BiZn2VO6 (P-1), Tb on Bi's site
functional: r²SCAN with HSE06 band edges
N$_{unpaired}$ (excluding 4f, q = +1): 1
N$_{unpaired}$ (excluding 4f, q = 0): 0.00

orthorhombic C$_6$H$_{12}$Cl$_4$Hg$_2$N$_4$ (Fddd, orthorhombic)
functional: r²SCAN+rVV10
mean Bader atomic volume of mercury: 21.6 Å3
mean Bader atomic volume of carbon: 6.8 Å3
mean Bader atomic volume of nitrogen: 10.0 Å3
mean Bader atomic volume of hydrogen: 5.9 Å3
mean Bader atomic volume of chlorine: 29.4 Å3

orthorhombic SrSnSeS (Pmm2, orthorhombic)
functional: HSE06 + spin-orbit coupling
intrinsic thermopower at room temperature: 186 μV/K
intrinsic thermopower at 600 K: 119 μV/K
intrinsic thermopower at 900 K: 96 μV/K

monoclinic Fe$_2$VTe$_4$ (C2/m, monoclinic)
functional: r²SCAN
(ρλ)_max (worst transport axis): 334 ×10⁻¹⁶ Ω m²